Computed values

In1 Mn2 Pb1 Pd4 [R-3m] was studied in HSE, where its calculated band gap equals 0.00 eV.